First-principles data

- Bi2Se3O9 (P2_1/c): r2SCAN electronic contribution to the dielectric constant 4.18, vibrational part of the static dielectric constant 16.1, refractive index n 2.05, birefringence magnitude 0.055, reflectance in the transparent region below the gap 0.118, electronic polarizability volume 26.9 Å³ per formula unit
- In2SeS2 (I4_1md): r²SCAN+rVV10 ω_max 354 cm⁻¹, mean vibrational frequency 175 cm⁻¹, Debye temperature from the mean phonon frequency 335 K, maximum phonon gap width Δω_max 44 cm⁻¹, zero-point energy (ZPE) 32.5 meV/atom, gravimetric heat capacity at constant volume (298 K) 0.309 kJ/(kg K)